Simulation summary

r²SCAN run on C15 Os2U finished: ρ_calc = 19.30 g/cm^3, crystal binding energy relative to isolated atoms = 7.37 eV per atom, DOS at EF = 1.27 per eV per atom [measured: density = 19.42 g/cm³ (MgCu2 type (C15), 297 K, X-ray powder diffraction)]
r²SCAN run on As2Cu2U in P-3m1 finished: ρ_calc = 9.11 g/cm^3, DOS at EF = 0.38 per eV per atom
r2SCAN+D4 run on I3Y in R-3 finished: ρ_calc = 4.48 g/cm^3, energy above the lowest-energy combination of other phases = -217 meV atom⁻¹ [measured: density = 4.62 g/cm³ (trigonal)]
r²SCAN run on NaTcO(AsO4) in Pnma finished: ρ_calc = 4.52 g/cm^3, energy above the lowest-energy combination of other phases = 51 meV atom⁻¹, crystal binding energy relative to isolated atoms = 4.67 eV per atom
r²SCAN run on Na2CeP2 in P-3m1 finished: ρ_calc = 3.46 g/cm^3, energy above the lowest-energy combination of other phases = 43 meV atom⁻¹, crystal binding energy relative to isolated atoms = 3.54 eV per atom
r2SCAN+rVV10 run on NaOH·2H2O in Pmm2 finished: ρ_calc = 1.66 g/cm^3, crystal binding energy relative to isolated atoms = 3.57 eV per atom
r²SCAN run on AuCa2Pt in P4/mmm finished: ρ_calc = 8.84 g/cm^3, crystal binding energy relative to isolated atoms = 4.21 eV per atom, DOS at EF = 0.448 per eV per atom
PBEsol run on BaPTc in P4/nmm finished: ρ_calc = 5.52 g/cm^3, DOS at EF = 0.89 per eV per atom